DFT results

Task: estimate the DFT-r2SCAN result for KMnP in P4/nmm (at 600 K).
Answer: cubic forces at classical thermal displacements percent of harmonic 29, four phonon percent of heat carrying phonons scattering 12 and tunnelling percent of conductivity 4

Q: What does r²SCAN+U give for ZnNiSnO4 in Imma (at 600 K)?
A: The cubic forces at classical thermal displacements percent of harmonic is 22, the four phonon percent of heat carrying phonons scattering is 8 and the tunnelling percent of conductivity is 4.

Task: estimate the DFT-r2SCAN result for K2NiF4-type Ca2SiO4 (at 300 K).
Answer: cubic forces at classical thermal displacements percent of harmonic 12, four phonon percent of heat carrying phonons scattering 7 and tunnelling percent of conductivity 3

Q: What does r²SCAN+U give for CrZrTaO6 in No. 102 (at 600 K)?
A: The cubic forces at classical thermal displacements percent of harmonic is 20, the four phonon percent of heat carrying phonons scattering is 12 and the tunnelling percent of conductivity is 17.

Q: What does DFT-r2SCAN give for Nb2O5 in No. 19 (at 600 K)?
A: The cubic forces at classical thermal displacements percent of harmonic is 20, the four phonon percent of heat carrying phonons scattering is 19 and the tunnelling percent of conductivity is 42.

Task: estimate the DFT-r2SCAN result for Hf2S in No. 194 (at 600 K).
Answer: cubic forces at classical thermal displacements percent of harmonic 21, four phonon percent of heat carrying phonons scattering 19 and tunnelling percent of conductivity 0.00

Q: What does r²SCAN+U give for K2CoV2O7 in No. 113 (at 300 K)?
A: The cubic forces at classical thermal displacements percent of harmonic is 16.

Task: estimate the DFT-r2SCAN result for Sr3Pt2O6 in No. 15 (at 600 K).
Answer: cubic forces at classical thermal displacements percent of harmonic 21, four phonon percent of heat carrying phonons scattering 10 and tunnelling percent of conductivity 18

Q: What does DFT-r2SCAN give for ScTaP in Pnma (at 300 K)?
A: The cubic forces at classical thermal displacements percent of harmonic is 12, the four phonon percent of heat carrying phonons scattering is 2 and the tunnelling percent of conductivity is 1.